Simulation summary

1. In3AsS6 (C2/m): r²SCAN+rVV10 volumetric mass density 4.59 g/cc, decomposition energy (negative if stable) 22 meV/atom, cohesion energy 3.55 eV atom⁻¹
2. SrIn2As2 (P2/m): DFT (r2SCAN) volumetric mass density 5.48 g/cc, decomposition energy (negative if stable) 15 meV/atom, cohesion energy 3.25 eV atom⁻¹
3. ScNbN2 (R-3m): DFT (r2SCAN) volumetric mass density 6.32 g/cc, decomposition energy (negative if stable) 139 meV/atom, cohesion energy 6.74 eV atom⁻¹, density of states at the Fermi energy 0.36 per eV per atom
4. amorphous Si76La18Al6 oxynitride with 59% N: r²SCAN+rVV10 (remark: a learned potential made the glass) specific mass 3.66 g/cc
5. CuMn3Br8 (C2/m): r²SCAN+U+rVV10 volumetric mass density 4.59 g/cc
6. AgGaNb2S5 (P3m1): r²SCAN+rVV10 volumetric mass density 4.92 g/cc, decomposition energy (negative if stable) 46 meV/atom, cohesion energy 4.89 eV atom⁻¹, density of states at the Fermi energy 0.31 per eV per atom
7. Ba2GeTeSe5 (Cmc21): r²SCAN+rVV10 volumetric mass density 5.35 g/cc
8. Mn2Fe4O9 (C2/c): r²SCAN+U volumetric mass density 5.19 g/cc
9. amorphous tin magnesium oxide (Sn0.71Mg0.29O1.71): r²SCAN+rVV10 (remark: a learned potential made the glass) specific mass 5.88 g/cc
10. L12 TiCo3 (Pm-3m): DFT (r2SCAN) volumetric mass density 8.08 g/cc, cohesion energy 4.88 eV atom⁻¹, density of states at the Fermi energy 0.85 per eV per atom
11. HfO(CO3) (P-1): r²SCAN+rVV10 volumetric mass density 6.64 g/cc, decomposition energy (negative if stable) 216 meV/atom, cohesion energy 6.71 eV atom⁻¹
12. HfO2 (Pbca): DFT (r2SCAN) volumetric mass density 8.93 g/cc, decomposition energy (negative if stable) 44 meV/atom, cohesion energy 7.77 eV atom⁻¹ [measured: HfO2 (phase not stated): cohesive energy = 7.98 eV per atom (atomization enthalpy at 298 K, from measured heats, thermochemical cycle); HfO2 (tetragonal, P42/nmc): density = 10.01 g/cm³ (theoretical density)]
13. LaRhS3 (Pnma): r²SCAN+rVV10 volumetric mass density 5.80 g/cc, decomposition energy (negative if stable) 2 meV/atom, cohesion energy 5.45 eV atom⁻¹
14. AlAsO4 (F-43m): hybrid DFT (HSE06) volumetric mass density 2.319 g/cc, average nearest-neighbour interatomic distance 1.665 angstrom, unit cell dimension a 7.804 angstrom, average As-site bond length (4 nearest neighbors) 1.652 angstrom [measured: AlAsO4 (alarsite, P3121): density = 3.32 g/cm³]
15. PbZr2TiO8 (I-42m): DFT (r2SCAN) volumetric mass density 6.80 g/cc, cohesion energy 6.35 eV atom⁻¹
16. Zr2TaC2 (Pmmm): DFT (r2SCAN) volumetric mass density 8.84 g/cc, decomposition energy (negative if stable) 158 meV/atom, cohesion energy 7.62 eV atom⁻¹, density of states at the Fermi energy 0.33 per eV per atom
17. Pr3Ni3Sb4 (I-43d): DFT (r2SCAN) volumetric mass density 7.91 g/cc, decomposition energy (negative if stable) 62 meV/atom, density of states at the Fermi energy 0.75 per eV per atom
18. Ca3TeO6 (P2_1/c): DFT (r2SCAN) volumetric mass density 4.40 g/cc, decomposition energy (negative if stable) -72 meV/atom, cohesion energy 5.17 eV atom⁻¹
19. Ba2Cr2Ti4O13 (C2/m): DFT (r2SCAN) volumetric mass density 4.91 g/cc, decomposition energy (negative if stable) -2 meV/atom, cohesion energy 6.33 eV atom⁻¹
20. AlRuO4 (P2_1/c): DFT (r2SCAN) volumetric mass density 5.43 g/cc, decomposition energy (negative if stable) 7 meV/atom, cohesion energy 5.53 eV atom⁻¹
21. Sc2S3 (Immm): DFT (r2SCAN) volumetric mass density 2.86 g/cc, decomposition energy (negative if stable) 16 meV/atom, cohesion energy 5.57 eV atom⁻¹ [measured: Sc2S3 (Fddd): density = 2.91 g/cm³, cohesive energy = 5.71 eV per atom (heats of formation)]
22. MgCu4Al (F-43m): DFT (r2SCAN) volumetric mass density 6.336 g/cc, average nearest-neighbour interatomic distance 2.556 angstrom, unit cell dimension a 6.842 angstrom, average Al-site bond length (16 nearest neighbors) 2.868 angstrom
23. Mn4Ir2Pd5Cu (P4/mmm): DFT (r2SCAN) volumetric mass density 11.70 g/cc, cohesion energy 4.54 eV atom⁻¹, density of states at the Fermi energy 0.463 per eV per atom
24. MnAl5 (P-62m): DFT (r2SCAN) volumetric mass density 3.53 g/cc, decomposition energy (negative if stable) 62 meV/atom, cohesion energy 3.62 eV atom⁻¹, density of states at the Fermi energy 0.41 per eV per atom
25. ZrNbAlC (P-6m2): DFT (r2SCAN) volumetric mass density 5.862 g/cc, average nearest-neighbour interatomic distance 2.410 angstrom, unit cell dimension a 3.195 angstrom, lattice parameter c 14.30 angstrom, smallest separation between any aluminum atom and another atom 2.882 angstrom
26. amorphous Te-Si-As (23 at.% Si and 10 at.% As, balance Te): r²SCAN+rVV10 (remark: a learned potential made the glass) gravimetric density 4.709 g/cc, modulus of elasticity in tension 17.408 GPa, CN_avg 2.597, mean nearest-neighbour bond distance 2.580 angstrom, ΔEf 0.041 eV atom⁻¹
27. CoPd5Pb3BiSe4 (P1): DFT (r2SCAN) volumetric mass density 9.35 g/cc, cohesion energy 3.67 eV atom⁻¹, density of states at the Fermi energy 0.254 per eV per atom
28. Ta2NiB2 (Immm): DFT (r2SCAN) volumetric mass density 13.36 g/cc, cohesion energy 7.32 eV atom⁻¹, density of states at the Fermi energy 0.42 per eV per atom
29. brownmillerite Sr2Fe2O5 (Pbcm): r²SCAN+U volumetric mass density 4.98 g/cc, decomposition energy (negative if stable) -18 meV/atom
30. MnCo7As23S (P1): DFT (r2SCAN) volumetric mass density 6.67 g/cc, decomposition energy (negative if stable) 56 meV/atom, cohesion energy 3.55 eV atom⁻¹
31. amorphous Ti-Bi-O (cation ratio Ti:Bi = 90:10): r²SCAN+rVV10 (remark: a learned potential made the glass) specific mass 4.56 g/cc
32. GaAl4 (R-3m): DFT (r2SCAN) volumetric mass density 3.63 g/cc, decomposition energy (negative if stable) 38 meV/atom, cohesion energy 3.40 eV atom⁻¹, density of states at the Fermi energy 0.41 per eV per atom